First-principles data

| compound | symmetry | system | functional | result |
|---|---|---|---|---|
| AgCuTi | P3m1 | - | EAM (force field) | shear modulus (VRH average) 34.17 GPa; VRH Young's modulus 92.87 GPa; C11 170.1 GPa; C12 86.18 GPa; C13 71.92 GPa; C33 188.8 GPa |
| Tl2Pt3Se2S2 | P2/m | - | r2SCAN+rVV10 | E_form -0.43 eV/atom |
| FeI2 | Pnnm | - | r2SCAN+U | calculated energy band gap 1.79 eV |
| ZrTa3N3 | P6_3mc | - | DFT-r2SCAN | volumetric mass density 13.20 g/cm^3; energy relative to competing phases 125 meV per atom; cohesive energy per atom 7.53 eV/atom; DOS(EF) 0.24 per eV per atom |
| Mn3CrO8 | P2/m | - | r2SCAN+U | volumetric mass density 5.12 g/cm^3; energy relative to competing phases 8 meV per atom |
| Sr3Ni2O5 | Immm | -1.2% biaxial strain in the (100) plane | vdW-DF2 | largest atomic spin magnetic moment 0.370 μ_B; E(ε) − E(0) 3.093 meV per atom; ⟨σ∥⟩ (tension positive) -3.193 GPa |
| K3NiO2 | I4/mmm | - | DFT-r2SCAN | largest local moment 0.80 μ_B; Js 0.00 T; energy advantage of parallel spin alignment over the best alternative arrangement -1 meV per magnetic atom |
| NaTlAg2Cl4 | Pmmm | - | DFT-r2SCAN | E_form -1.08 eV/atom |
| ScSbO4 | Cmmm | - | G₀W₀@r2SCAN | lowest direct QP gap from one-shot GW starting from r2SCAN 4.06 eV; direct QP gap minus fundamental QP gap (G_0W_0 from r2SCAN) 0.00 eV |
| CuPd2F6 | P4_2/mnm | - | DFT-r2SCAN | calculated direct gap Eg^dir 0.45 eV |
| ZrSe3 | P2_1/m | - | r2SCAN+rVV10 | mean relative phonon linewidth at 300 K (dispersion-corrected r2SCAN) 2.1 %; κ_lat anisotropy (most conductive over least conductive direction) at T = 300 K in r2SCAN with a dispersion correction 8.5; phonon mean-free-path at a normalised accumulated thermal conductivity of 0.5 at 300 K (Peierls–Boltzmann equation, r²SCAN) 32.7 nm; average LTC at 300 K excluding isotope scattering, from r2SCAN Boltzmann transport calculations 4.52 W/mK; four-phonon scattering fraction for heat-carrying modes at 300 K from the Boltzmann transport equation with r2SCAN 13 %; lattice thermal conductivity along the most conductive direction at 300 K (dispersion-corrected r2SCAN) 7.9 W/mK |
| Y2TcH5 | I4mm | - | DFT-r2SCAN | atomic volume 11.2 Å^3/atom |